rock-salt strontia by HSE06+BSE => refractive index at λ = 589 nm from the Bethe–Salpeter equation 2.083 [expt.: refractive index = 1.87 (rock-salt, at 589 nm)]
RbCsTe (P4/nmm) by G0W0+BSE => refractive index at λ = 589 nm from the Bethe–Salpeter equation 2.200